Calculated properties

NiAgCu6 (space group Pmm2), +1% (010) biaxial strain by PBEsol+DMFT -> Sommerfeld coefficient 10.280 mJ/(mol K²)